formula; space group; theory; C_abs/V of a small sphere in water (400–700 nm) [μm²/μm³]; C_abs/V of a small sphere in water (700–1350 nm) [μm²/μm³]
Sr2Ga3Ge; Pmm2; r2SCAN meta-GGA; 12; 6.3
BaIn2Ga; Amm2, orthorhombic; r2SCAN meta-GGA; 13; 4.6
YRuSi; Pnma, orthorhombic; r2SCAN meta-GGA; 14; 5.7
WNi2Pt6; C2/m, monoclinic; r2SCAN meta-GGA; 9.7; 2.6
Sc2HfTiP4; P2/m, monoclinic; r2SCAN meta-GGA; 14; 10
Mg9InSn2; P4/mmm, tetragonal; r2SCAN meta-GGA; 7.9; 3.6
La4YS4; I4/m, tetragonal; r2SCAN+rVV10; 38; 9.7
Sr4Pt2Bi5; P2/m, monoclinic; r2SCAN+rVV10; 14; 5.8
Ag5ZnGa6; C2/m; r2SCAN meta-GGA; 7.0; 2.2
BaPd4B; P6/mmm, hexagonal; r2SCAN meta-GGA; 17; 6.7
ScNiCu2; I-4m2, tetragonal; r2SCAN meta-GGA; 13; 4.4
Sr2Au3Sn; Pmm2, orthorhombic; r2SCAN meta-GGA; 23; 10
Sc2Au6Zn; P4_2/mnm, tetragonal; r2SCAN meta-GGA; 22; 3.9
Y2Cu4SnGe3; P-4m2; r2SCAN meta-GGA; 14; 6.0
La8Y2Mg; C2/m, monoclinic; r2SCAN meta-GGA; 16; 4.1
TaNb3Ga2C2; P3m1, trigonal; r2SCAN meta-GGA; 11; 5.9